Computed values

We ran rev-vdW-DF2 on NbMo₂PtSe₈ in #10 and found that its unit cell volume is 253.1 Å³ and its number of atoms in the cell is 12.
We ran r2SCAN+rVV10 on ordered Hg₁.₅Cd₀.₅AsI in #26 and found that its unit cell volume is 524.0 Å³ and its number of atoms in the cell is 16.
When ScMgIr₂ in #123 is calculated with r²SCAN, the volume of the conventional unit cell (Z = 1) is 62.48 Å³.
We ran GGA-PBEsol on Ta₁₂RhAuSb₂ in #25 and found that its volume of the unit cell (16 atoms) is 280.5 Å³.
When Pb₂RuMnO₆ in #87 is calculated with PBE+U, the unit cell volume (20 atoms) is 255.0 Å³.
When In3P2As in P3m1 is calculated with revPBE+D3(BJ), the cell volume (Z = 1) is 159.4 Å³ and the volume per atom is 26.57 Å³.
We ran r2SCAN+rVV10 on C₁₀H₁₂ClNO₂ in #2 and found that its unit cell volume (Z = 2) is 484.6 Å³.
We ran MACE-MPA-0 (machine-learned potential) on Cd9Li in P4/mmm and found that its unit-cell volume (Z = 1) is 217.3 Å³ and its volume per atom is 21.73 Å³.
When Pb₃Ti₂O₅F₄ in #139 is calculated with GGA-PBEsol, the conventional cell volume is 354.3 Å³ and the number of formula units Z is 2.
When TiGe₃ in #2 is calculated with r²SCAN, the conventional cell volume (80 atoms) is 1408 Å³ and the volume per atom is 17.60 Å³.
We ran GGA-PBEsol on Mg5PdCu4 in P4/mmm and found that its cell volume (Z = 1) is 151.7 Å³ and its volume per atom is 15.17 Å³.
When β-Sn₃N₄ in #176 is calculated with SevenNet-l3i5+D3(BJ) (machine-learned potential), the unit cell volume is 238.2 Å³ and the number of formula units Z is 2.